{"compound": "Ti4Si6SeS", "space_group": "Amm2", "method": "DFT-r2SCAN", "cell volume V (24 atoms) [Å³]": 357.6}
{"compound": "LaPdNiZn intermetallic", "space_group": "R3m", "method": "DFT-PBEsol", "cell volume V (hexagonal axes) [Å³]": 224.3, "number of atoms in the cell": 12}
{"compound": "InAl2PSb2", "space_group": "Imm2", "method": "PET-OMat-S (machine-learned potential)", "cell volume V [Å³]": 343.5, "number of formula units Z": 2, "volume per atom [Å³]": 28.63}
{"compound": "TiNbMoAl", "space_group": "F-43m", "method": "DFT-PBE", "cell volume V [Å³]": 263.8, "number of formula units Z": 4, "volume per atom [Å³]": 16.49}
{"compound": "In2NAs", "space_group": "P-4m2", "method": "DFT-r2SCAN", "cell volume V (Z = 1) [Å³]": 85.41}
{"compound": "TiTaSi4 (titanium tantalum silicide)", "space_group": "F222", "method": "DFT-PBE", "cell volume V (24 atoms) [Å³]": 347.2}
{"compound": "GaAl3P3As", "space_group": "Pm", "method": "r2SCAN+D3(BJ)", "cell volume V [Å³]": 166.3, "number of formula units Z": 1}
{"compound": "CrFeB2 (chromium iron boride)", "space_group": "Cmcm", "method": "PET-OMat-S (machine-learned potential)", "cell volume V [Å³]": 133.0, "number of atoms in the cell": 16}
{"compound": "Nb2InC MAX phase", "space_group": "P63/mmc", "method": "DFT-HSE06", "cell volume V [Å³]": 125.0, "number of atoms in the cell": 8}
{"compound": "NiScTaO5", "space_group": "Cmc21", "method": "DFT-PBE", "cell volume V [Å³]": 406.7, "number of formula units Z": 4, "volume per atom [Å³]": 12.71}
{"compound": "Ta8AlGaGe2", "space_group": "P422", "method": "HSEsol+SOC", "cell volume V [Å³]": 197.5, "number of formula units Z": 1}
{"compound": "CaTi3O5 (calcium titanium oxide)", "space_group": "Cmcm", "method": "DFT-r2SCAN", "cell volume V [Å³]": 383.0, "number of atoms in the cell": 36}
{"compound": "ZrTe2O8", "space_group": "P-3m1", "method": "PBE+D3(BJ)", "cell volume V [Å³]": 189.5, "number of formula units Z": 1}
{"compound": "AlIn2GaAs4", "space_group": "P-42m", "method": "DFT-r2SCAN", "cell volume V [Å³]": 204.1, "number of formula units Z": 1}
{"compound": "Ca2AgAu4Sb3", "space_group": "P-4m2", "method": "DFT-PBEsol", "cell volume V (Z = 1) [Å³]": 231.0}
{"compound": "Ca4AsTe2Cl", "space_group": "I4/mmm", "method": "PET-MAD-S 1.6 (machine-learned potential)", "cell volume V [Å³]": 479.4, "number of atoms in the cell": 16, "volume per atom [Å³]": 29.96}
{"compound": "Y2Zr2N3 (yttrium zirconium nitride)", "space_group": "R-3m", "method": "DFT-r2SCAN", "cell volume V (hexagonal axes, 21 atoms) [Å³]": 323.6}
{"compound": "K2RbLaI6 (potassium rubidium lanthanum iodide)", "space_group": "R3", "method": "SevenNet-l3i5 (machine-learned potential)", "cell volume V (hexagonal axes, Z = 3) [Å³]": 1617, "volume per atom [Å³]": 53.91}
{"compound": "2H-BaCoO3", "method": "SevenNet-0 (machine-learned potential)", "cell volume V [Å³]": 137.3, "number of formula units Z": 2}
{"compound": "NbSn2S5Se", "space_group": "P3m1", "method": "rev-vdW-DF2", "cell volume V [Å³]": 198.6, "number of formula units Z": 1, "volume per atom [Å³]": 22.07}
{"compound": "BiBr3 (bismuth bromide)", "space_group": "C2/m", "method": "rVV10", "cell volume V (16 atoms) [Å³]": 569.3}
{"compound": "rock-salt ZnTe", "space_group": "Fm-3m", "method": "DFT-PBEsol", "cell volume V [Å³]": 181.3, "number of formula units Z": 4}
{"compound": "YSc2InN4 (yttrium scandium indium nitride)", "space_group": "P2/m", "method": "DFT-PBE", "cell volume V [Å³]": 102.2, "number of atoms in the cell": 8}
{"compound": "NbMo3Al4 intermetallic", "space_group": "Pm", "method": "HSE12+SOC", "cell volume V [Å³]": 122.9, "number of formula units Z": 1}